First-principles data

According to r2SCAN, harmonic, at constant volume, tetragonal Rh₇IrAl₈ (space group P4/mmm) has a harmonic heat capacity at 298 K by r2SCAN of 354 J/(mol K).
At the r2SCAN meta-GGA level, AgIn with Zn on 1 of 10 Ag sites (remark: it fails the test of stability) shows a volume change on forming from the elements of -2.75 %, a heat of formation of 0.0202 eV/atom and an energy above competing phases of 0.067 eV/atom.
According to r2SCAN meta-GGA, monoclinic Ta₆Nb₃Te₂S₃ (space group P2₁/m) has an energy above hull of 10 meV/atom, a cohesive energy of 6.36 eV/atom, a states at Fermi level of 0.46 per eV per atom, an unenhanced Sommerfeld coefficient of 15.3 mJ/(mol K²), a density of 10.67 g/cm³ and a formation energy with spin-orbit coupling of -0.620 eV/atom.
According to PBEsol+DMFT, CoNiCu2 (space group C2/m) has an electronic heat capacity coefficient γ of 75.76 mJ/(mol K²).